DFT results

crystal & space group & functional & result \\
\hline
LiCuAl$_{2}$ & P4/mmm, tetragonal & r²SCAN & share of sunlight that a flat surface absorbs 23 %; plasmonic quality −ε1/ε2 at 350 nm 1.37; reflectance at 350 nm 74 %; transmittance of daylight through a film 10 nm thick 20 %; contrast of the reflectance between polarisations at 350 nm 7 points; ratio of the second-greatest to the greatest of the three principal plasma energies 0.81 \\
CoSn$_{2}$ & Fm$\bar{3}$m, cubic & r²SCAN & share of sunlight that a flat surface absorbs 46 %; plasmonic quality −ε1/ε2 at 633 nm 0.00; reflectance at 633 nm 54 %; share of daylight that a film 10 nm thick passes 20 % \\